Simulation summary

| Formula | Space group | Functional | Mean atomic volume [Å³/atom] |
|---|---|---|---|
| HfWTi2C4 | R3m | DFT-HSE06 | 10.6 |
| orthorhombic Ca₃Pt | Cmcm, #63 | r2SCAN+rVV10 | 30.2 |
| tetragonal K₂AgAuH₆ | I4/mmm, #139 | DFT-r2SCAN | 14.3 |
| monoclinic Ta₄NbW | C2/m, #12 | r2SCAN+D3(BJ) | 17.4 |